DFT results

crystal & space group & functional & distance to the next valence band of its spin [eV] \\
\hline
MoCoSr2O6 & Fm-3m & r2SCAN+U & 0.00 \\
Os3CaBa2O12 & C2 & r²SCAN & 0.10 \\
NiCuAg2F6 & P21/c & r2SCAN+U & 0.08 \\
C12H14Br2CuN2 & P21/c & r2SCAN+rVV10 & 0.00 \\
Mn2Tl3LiCl8 & P-3m1 & r2SCAN+U+rVV10 & 0.00 \\
CuGdCaS3 & Cmcm & r²SCAN & 0.00 \\
WGdSr2O6 & C2/m & r2SCAN+U & 2.24 \\
FeScAs2O8 & I-4m2 & r2SCAN+U & 0.03 \\
KMnBi & P4/nmm & r2SCAN+rVV10 & 0.00 \\
CuCrS2 (copper chromium disulfide) & P3m1 & r²SCAN & 0.00 \\
Mn4Tb2Ba2O11 & Ibam & r2SCAN+U & 0.00 \\
CaAgSe2O8 & C2/m & r²SCAN & 0.05 \\
Ta3GdO9 & P21/m & r²SCAN & 0.00 \\